Simulation summary

AuCu₅ in P2/m
functional: PET-MAD-S 1.6 (machine-learned potential)
cell volume V (Z = 1): 76.11 Å³
volume per atom: 12.69 Å³

Be₂Si₂P₃Sb in C2
functional: HSE06 hybrid DFT
unit cell volume: 291.6 Å³
number of formula units Z: 2

Li₇Ca₆ in R3̄m
functional: r²SCAN+rVV10
volume of the conventional unit cell (hexagonal axes, Z = 3): 1223 Å³
volume per atom: 31.36 Å³

HgZn3S3Te in P3m1
functional: r2SCAN meta-GGA
cell volume: 184.4 Å³
number of atoms in the cell: 8

corundum-type Mg₄Ta₂O₉
functional: MACE-MPA-0 (machine-learned potential)
unit cell volume (Z = 2): 335.5 Å³

SrNiRuAs₂ in P4/nmm
functional: r2SCAN meta-GGA
conventional cell volume: 191.2 Å³
number of atoms in the cell: 10

C₆Al₂Cl₁₀N₂S₄ in P1̄
functional: HSE06+D3
unit cell volume: 553.6 Å³
number of atoms in the cell: 24

ZrNbNiSi₂ in C2/m
functional: DFT (PBEsol)
unit cell volume (20 atoms): 296.4 Å³

Ag2SnSbTe4 in P2/m
functional: DFT (PBEsol)
unit-cell volume: 213.0 Å³
number of formula units Z: 1

NbO₂ in P2₁/c
functional: r²SCAN+rVV10
cell volume V (12 atoms): 139.7 Å³

RbAg₂TlSe₂ in C2/m
functional: HSE06 hybrid DFT
unit-cell volume (48 atoms): 1377 Å³
volume per atom: 28.68 Å³

K₂FeP₂O₇ in P4̄2₁m
functional: r²SCAN+U
unit-cell volume (Z = 2): 363.1 Å³
volume per atom: 15.13 Å³

NdFeO₃ in R3̄c
functional: r²SCAN+U
volume of the unit cell (hexagonal axes, Z = 6): 355.2 Å³

Ba₄Rh₆O₁₉ in I23
functional: r2SCAN meta-GGA
unit-cell volume: 819.0 Å³
number of formula units Z: 2

Ba3SrHf2Se8 in Pm
functional: r2SCAN meta-GGA
unit cell volume: 464.8 Å³
number of atoms in the cell: 14
volume per atom: 33.20 Å³

Bi4MgSe7 in P-3m1
functional: r²SCAN+rVV10
cell volume V (12 atoms): 332.5 Å³
volume per atom: 27.71 Å³

Lu2ZrO5 in P-1
functional: HSEsol
volume of the unit cell (32 atoms): 410.6 Å³
volume per atom: 12.83 Å³

In2AlP3 in P-3m1
functional: PET-OMat-S (machine-learned potential)
unit cell volume (12 atoms): 233.6 Å³

Nb₂N₃ in P4̄m2
functional: r2SCAN meta-GGA
conventional cell volume: 51.40 Å³
number of formula units Z: 1

ScMgIr2 in Fm-3m
functional: r2SCAN meta-GGA
cell volume V: 250.6 Å³
number of atoms in the cell: 16

Hf₂TiRu₃Al₆ in Imm2
functional: PET-MAD-S 1.6 (machine-learned potential)
unit cell volume: 367.5 Å³
number of atoms in the cell: 24
volume per atom: 15.31 Å³

Mg₂V₄B₉ in R3̄m
functional: r2SCAN meta-GGA
volume of the unit cell (hexagonal axes): 828.9 Å³
number of atoms in the cell: 90
volume per atom: 9.210 Å³

Ni₂Cu₄Al in R3m
functional: EAM (force field)
unit cell volume (hexagonal axes, Z = 3): 254.8 Å³

Nb₃Mo₂ in I4/mmm
functional: r2SCAN meta-GGA
unit cell volume: 169.3 Å³
number of formula units Z: 2

LaGe₃ in R3̄m
functional: DFT (PBEsol)
unit cell volume (hexagonal axes, 36 atoms): 757.4 Å³
volume per atom: 21.04 Å³

chlormanganokalite (K₄MnCl₆)
functional: r²SCAN+U+rVV10
volume of the conventional unit cell (hexagonal axes, 66 atoms): 1800 Å³

Rb₈WP₄ in Fd3̄m
functional: r²SCAN+rVV10
volume of the unit cell (104 atoms): 3880 Å³

CsAgCdSe₂ in P2₁/c
functional: r²SCAN+rVV10
cell volume (Z = 8): 1127 Å³

YAB (YAl3(BO3)4) in R32
functional: SCAN
volume of the conventional unit cell (hexagonal axes, 60 atoms): 535.8 Å³

BeZnSi₂As₄ in C2
functional: HSE06 hybrid DFT
unit cell volume (Z = 6): 968.6 Å³

LiCaYF6 in P3
functional: mBEEF
remark: doubtful: the cell isn't fully relaxed
conventional cell volume: 105.4 Å³
number of atoms in the cell: 9

Ag₂Zn₅Ga in I4mm
functional: r2SCAN meta-GGA
conventional cell volume: 244.8 Å³
number of atoms in the cell: 16